Formula, Symmetry, System, experiment, Functional, Remark, Result
Ag₄AlCa₅, P4/mmm, -, -, DFT-PBEsol, doubtful, density of states within about 0.2 eV of the Fermi level 0.694 states/eV per atom
MgO₈Zn₇, Cm, -, -, DFT (r2SCAN), -, largest Pockels coefficient 3.61 pm/V; largest n3r 30.0 pm/V; largest n3r over the permittivity along the field 3.29 pm/V
As₂BaO₈Ti, C2/m, hole transport, -, HSE06 + spin-orbit coupling, -, Seebeck coefficient at 600 K (doping 1e+18 per cm³) 770 μV/K; Seebeck coefficient at 600 K (doping 1e+19 per cm³) 572 μV/K; Seebeck coefficient at 600 K (doping 1e+20 per cm³) 374 μV/K; Seebeck coefficient at 600 K (doping 1e+21 per cm³) 177 μV/K
Kr, P6₃/mmc, -, "Kr (solid, Fm-3m): band gap = 11.7 eV (from Wannier series limit, n=2 and 3 lines, optical exciton series)", GW (G0W0 from r2SCAN), -, calculated band gap 11.68 eV
NbP, I4₁md, bismuth dissolved at low concentration, -, DFT (r2SCAN), it replaces P; with a chemical potential of -1.6 eV for the replaced atom, heat of solution from its element 2.39 eV
BrO₄TmW, P1̄, -, -, DFT (r2SCAN), 4f levels left out, gap slope with pressure -11.8 meV/GPa; calculated gap slope with log volume 0.75 eV; calculated least direct gap slope with log volume 1.36 eV; hydrostatic bulk modulus 63.2 GPa
AgTe₂Y, P4̄2₁m, -, -, r2SCAN+rVV10, -, energy of formation -1.08 eV/atom
Ag₆AlCd, P6̄m2, -, -, DFT-PBEsol, -, bulk modulus 114 GPa
Cl₁₀Mn₃Rb₄, I4/mmm, -, -, r2SCAN+U+rVV10 shifted to the HSE06 gap, -, refractive index at long wavelengths 1.71; electronic permittivity 2.94; refractive index at 589 nm 1.74; birefringence at long wavelengths 0.002; birefringence at 589 nm 0.003; Abbe number 40
Na2PaBr6, P-31c, -, -, r2SCAN+rVV10, -, electron density of states mass 23 m_e; effective density of conduction states at 300 K 2.7e+21 per cm³; distance to the next conduction band of its spin 0.00 eV; distance to the conduction bottom of the other spin 0.38 eV; hole density of states mass 25 m_e; effective density of valence states at 300 K 3.1e+21 per cm³
NpO₆RhRu, P3̄1c, -, -, DFT (r2SCAN), -, distance to the next valence band of its spin 0.03 eV
TaNb, Pmm2, -, -, DFT-PBEsol, -, bulk modulus 195 GPa
AgKSe, P4/nmm, "(100)-oriented surface, 13.3 Å slab", -, r2SCAN+D3(BJ)-ATM, -, surface energy 0.51 J/m2
Ca₂Mg₂Sr, P2₁/m, -, -, DFT (r2SCAN), -, elastic constant (C11) 30.3 GPa; elastic constant (C12) 14.8 GPa; elastic constant (C13) 20.0 GPa; elastic constant (C22) 41.9 GPa; elastic constant (C23) 6.7 GPa; elastic constant (C33) 38.6 GPa
Ba3GeO5, P-43m, holes, -, HSE06 + spin-orbit coupling, -, Seebeck coefficient at 600 K (doping 1e+18 per cm³) 824 μV/K; Seebeck coefficient at 600 K (doping 1e+19 per cm³) 626 μV/K; Seebeck coefficient at 600 K (doping 1e+20 per cm³) 428 μV/K; Seebeck coefficient at 600 K (doping 1e+21 per cm³) 228 μV/K
BiSr₂Te, Cmcm, -, -, r2SCAN+rVV10, -, density 5.78 g/cm³
Ga₂In₂Pd₃, Immm, -, -, DFT (r2SCAN), -, reflectance (450 nm) 49 %; reflectance (550 nm) 61 %; reflectance (633 nm) 61 %; reflectance (650 nm) 61 %
AlLiS₂, Pna2₁, -, -, DFT (r2SCAN), -, density 2.05 g/cm³; cohesive energy 4.24 eV/atom
GeSSc₂, R3̄m, -, -, DFT (r2SCAN), -, quadrupole coupling size (Ge) 13.2 MHz; highest NQR line (Ge) 2.20 MHz; field gradient Vzz (S) -1.22 ×10²¹ V/m²; field gradient's asymmetry (S) 0.00; quadrupole coupling size (S) 2.05 MHz; highest NQR line (S) 1.03 MHz
rutile GeO₂, P4₂/mnm, As at the Ge position complexed with the H interstitial, -, PBE0, -, transition level above valence band (+2/0) 3.38 eV
YCoRuP2, F222, -, -, DFT-PBEsol, -, volume 14.2 Å³/atom
Cs₄PbSb₄Sn₃, P3m1, biaxially strained by -2.4% in the (101̄0) plane, -, r2SCANh, -, calculated smallest direct gap 0.609 eV
AtCa₂O₆Rb, R3̄, -, -, PET-MAD-S 1.6 (machine-learned potential), -, bulk modulus 58 GPa
amorphous Ta71Ni18Ti11, -, -, -, DFT (r2SCAN), a learned potential made the glass; this method failed its lab check, total thermal conductivity at 300 K 5.33 W/(m K); electronic thermal conductivity at 300 K 4.84 W/(m K); vibrational thermal conductivity at 300 K 0.49 W/(m K)
Y4PTe2S, P2/m, -, -, r2SCAN+rVV10, -, permittivity at 633 nm (ε1) 2.3; permittivity at 633 nm (ε2) 10
NO₄Tb, Aem2, -, -, DFT (r2SCAN), -, energy of formation -1.82 eV/atom
AgBr₅GeK₂, Cmc2₁, -, -, r2SCAN+rVV10, -, nearest neighbours (Ag–Br) 2.57 Å; nearest neighbours (Ge–Br) 2.63 Å; nearest neighbours (K–Br) 3.19 Å
C₉H₁₁N₃O₃S₂, P1̄, -, -, hybrid DFT (HSE06), -, calculated band gap 4.15 eV
NbRh on AlN(000-1), -, -, -, r2SCAN with HSE06 band edges, this method failed its lab check, electron barrier 2.33 eV; hole barrier 3.28 eV
AlN, -, Ti at the Al position complexed with Zr at the Al position, -, hybrid DFT (HSE06), shallow levels aren't counted, highest stable charge 2 e; lowest stable charge -2 e
Al3AsS3, Cm, -, -, DFT (r2SCAN), -, onset of strong absorption (10 per μm) 3.959 eV; reflectance at 589 nm 18.43 %; refractive index at 589 nm 2.505; extinction coefficient at 589 nm 0.006; refractive index at 193 nm 2.344; extinction coefficient at 193 nm 2.215
CoRu₃Y₂, R3̄m, -, -, DFT (r2SCAN), "metallic, and in good metals electrons carry most of the heat", bulk over shear modulus 4.25; longitudinal sound speed 4.83 km/s; transverse sound speed 2.05 km/s; mean sound speed 2.31 km/s; Debye temperature 267 K; minimum lattice thermal conductivity 0.75 W/(m K)